First-principles data

crystal  space group  method  remark  result
Si7Ge4Sn3  Cm, #8  PET-OMat-S (machine-learned potential)  -  volume of the unit cell 679.9 Å³; number of atoms in the cell 28
Pt3Ir4Fe2  C2/m, #12  MACE-MPA-0 (machine-learned potential)  not the ground state  volume of the unit cell (Z = 2) 259.2 Å³